Simulation summary

r²SCAN predicts that RbSc₂Hf₅N₈ [P3̄m1] has a volume of the conventional unit cell of 203.0 Å³ and a number of atoms in the cell of 16. r²SCAN predicts that TiSiC₂ [P3m1] has a volume of the conventional unit cell of 136.6 Å³, a number of atoms in the cell of 12 and a volume per atom of 11.38 Å³. r2SCAN+D3(BJ) predicts that HfS₂Br₂ [C2/m] has a volume of the conventional unit cell (20 atoms) of 515.7 Å³. r²SCAN predicts that MnNbO₄ [P2₁/c] has a volume of the conventional unit cell (12 atoms) of 134.4 Å³. r²SCAN predicts that La₃Y₃PSb₅ [P1] has a volume of the conventional unit cell (12 atoms) of 375.5 Å³ and a volume per atom of 31.29 Å³. r²SCAN predicts that YAl₄N₅ [P6₃mc] has a volume of the conventional unit cell (Z = 2) of 229.4 Å³. r²SCAN predicts that Zr₂ZnAs [P2₁/m] has a volume of the conventional unit cell of 148.6 Å³, a number of atoms in the cell of 8 and a volume per atom of 18.57 Å³. rVV10 predicts that Nb₃VS₁₀ [Pm] has a volume of the conventional unit cell (14 atoms) of 384.1 Å³ and a volume per atom of 27.44 Å³. r²SCAN gives TiP [P6₃/mmc] a volume of the conventional unit cell of 123.7 Å³ and a number of atoms in the cell of 8. GFN1-xTB (tight binding) predicts that Al6SbAs5 [P3m1] has a volume of the conventional unit cell of 267.1 Å³ and a number of atoms in the cell of 12. HSE06 gives Hf₄O [Pm3̄m] a volume of the conventional unit cell (5 atoms) of 91.72 Å³. r²SCAN gives Ca2Rh2O7 [Fd-3m] a volume of the conventional unit cell (88 atoms) of 1053 Å³.